Simulation summary

Calculations on lanthanum copper iridium oxide (La2CuIrO6) in C2/m, No. 12 with r2SCAN shifted to the HSE06 gap yield a refractive index n (λ → ∞) of 2.65, an electronic dielectric constant of 7.03, a refractive index at 589 nm of 3.15, a birefringence Δn at long wavelengths of 0.561, a birefringence Δn at 589 nm of 1.325 and an absorption threshold for vertical transitions at α = 1 μm⁻¹ of 1.60 eV.
Calculations on delafossite AgRhO2 in R-3m, No. 166 with r2SCAN shifted to the HSE06 gap yield a refractive index n (λ → ∞) of 2.82, an electronic dielectric constant of 7.95, a refractive index at 589 nm of 3.18, a birefringence Δn at long wavelengths of 0.007, a birefringence Δn at 589 nm of 0.173 and an absorption threshold for vertical transitions at α = 1 μm⁻¹ of 2.45 eV.
With r2SCAN+rVV10 shifted to the HSE06 gap, we obtain for cesium lithium scandium iodide (CsLi2ScI6) in R-3, No. 148 a refractive index n (λ → ∞) of 1.89, an electronic dielectric constant of 3.57, a refractive index at 589 nm of 1.96, a birefringence Δn at long wavelengths of 0.025, a birefringence Δn at 589 nm of 0.037 and a V_d of 16.
Calculations on CsMg4SbAs2 in P4/mmm, No. 123 with r2SCAN+rVV10 shifted to the HSE06 gap yield a refractive index n (λ → ∞) of 2.73, an electronic dielectric constant of 7.43, a refractive index at 589 nm of 3.05, a birefringence Δn at long wavelengths of 0.001, a birefringence Δn at 589 nm of 0.043 and an absorption threshold for vertical transitions at α = 1 μm⁻¹ of 1.72 eV.